According to PBEsol+DMFT, rhombohedral LaCuO3 ([0001] axis strained uniaxially by -2%) has a linear specific heat coefficient γ of 3.685 mJ/(mol K²).

According to PBEsol+DMFT, tetragonal MgNi2Ga (space group P4/mmm) has a linear specific heat coefficient γ of 5.856 mJ/(mol K²).

According to PBEsol+DMFT, monoclinic CuIrI6 (space group C2/m) has a linear specific heat coefficient γ of 17.856 mJ/(mol K²).

At the PBEsol+DMFT level, an atomically thin sheet of tetragonal Ni5SnSe2 (space group I4/mmm) (1L) shows a linear specific heat coefficient γ of 16.512 mJ/(mol K²).

At the PBEsol+DMFT level, hexagonal ScNbC2 (space group P63/mmc) shows a linear specific heat coefficient γ of 1.472 mJ/(mol K²).

According to PBEsol+DMFT, tetragonal WRuCu (space group I4mm) has a linear specific heat coefficient γ of 8.064 mJ/(mol K²).

At the PBEsol+DMFT level, monoclinic Ba2NiI (space group P21/m) shows a linear specific heat coefficient γ of 6.544 mJ/(mol K²).

According to PBEsol+DMFT, Sr3Ru2Se7 (space group I4/mmm) has a linear specific heat coefficient γ of 26.83 mJ/(mol K²).

According to PBEsol+DMFT, tetragonal RhGa4 (space group P-421c) has a linear specific heat coefficient γ of 3.640 mJ/(mol K²).

According to PBEsol+DMFT, the (100) orthorhombic TiCo surface (space group Pnma) (thickness t = 5.2 Å) has a linear specific heat coefficient γ of 2.718 mJ/(mol K²).

At the PBEsol+DMFT level, tetragonal Sr2CoAuO (space group P4/mmm) shows a linear specific heat coefficient γ of 93.25 mJ/(mol K²).

According to PBEsol+DMFT, tetragonal Hf2CrIr2CuGa2 (space group P-4m2) has a linear specific heat coefficient γ of 58.360 mJ/(mol K²).

According to PBEsol+DMFT, L10 PtPd has a linear specific heat coefficient γ of 8.152 mJ/(mol K²).

At the PBEsol+DMFT level, orthorhombic HfTaMn2 (space group Cmmm) shows a linear specific heat coefficient γ of 11.184 mJ/(mol K²).

At the PBEsol+DMFT level, the (11-20) hexagonal Co2AgAl surface (space group P-6m2) (thickness t = 6.7 Å) shows a linear specific heat coefficient γ of 57.92 mJ/(mol K²).

Experimentally, Ru (P63/mmc) has a Sommerfeld coefficient of 3.1 mJ/(mol K²). According to PBEsol+DMFT, body-centered cubic elemental ruthenium (Ru) has a linear specific heat coefficient γ of 6.569 mJ/(mol K²).

According to PBEsol+DMFT, cubic RhPtNiGa (space group F-43m) (+1.5% isotropic strain within the (110) plane) has a linear specific heat coefficient γ of 30.936 mJ/(mol K²).

At the PBEsol+DMFT level, D019 Ti3Sn (space group P63/mmc) shows a linear specific heat coefficient γ of 14.492 mJ/(mol K²).

According to PBEsol+DMFT, Pt3Ni2 (space group C2/m) (on the lattice of Rh3Ni2) has a linear specific heat coefficient γ of 27.805 mJ/(mol K²).

According to PBEsol+DMFT, tetragonal Ir2Co (space group I4/mmm) has a linear specific heat coefficient γ of 18.372 mJ/(mol K²).

According to PBEsol+DMFT, cubic V12GeAs3 (space group Fm-3) has a linear specific heat coefficient γ of 35.17 mJ/(mol K²).

According to PBEsol+DMFT, orthorhombic TiHf2 (space group Cmmm) (remark: doubtful: differences from other cells or methods may come from unequal k-meshes, smearings or other settings) has a linear specific heat coefficient γ of 16.353 mJ/(mol K²).

At the PBEsol+DMFT level, tetragonal Ag2AuVS4 (space group I-42m) shows a linear specific heat coefficient γ of 2.448 mJ/(mol K²).

At the PBEsol+DMFT level, hexagonal Co7Ag (space group P-6m2) ([11-20] axis strained uniaxially by -1.2%) shows a linear specific heat coefficient γ of 170.80 mJ/(mol K²).